compound  symmetry  functional  result
SrSnS2  Pmc21  PET-OMAD-S (machine-learned potential)  volume of the unit cell (Z = 2) 204.7 Å³; volume per atom 25.59 Å³
HfCuAl  P-6m2  PBEsol  volume of the unit cell (3 atoms) 48.13 Å³
RbTaCl6  C2/m  vdW-DF-C09  volume of the unit cell (Z = 2) 436.3 Å³; volume per atom 27.27 Å³
Mo₃WO₈ (molybdenum tungsten oxide)  P2/m  PBEsol  volume of the unit cell 130.5 Å³; number of formula units Z 1
marcasite-type OsAs₂  -  PBE  volume of the unit cell 104.8 Å³; number of formula units Z 2
Ba4TiSnO8  C2/m  SevenNet-0 (machine-learned potential)  volume of the unit cell 460.3 Å³; number of formula units Z 2
OsRhAl₂ intermetallic  Fm3̄m  r2SCAN  volume of the unit cell (16 atoms) 213.0 Å³
Ni₃₇Os₂O₄₀ (nickel osmium oxide)  P1̄  r2SCAN+U  volume of the unit cell 739.4 Å³; number of formula units Z 1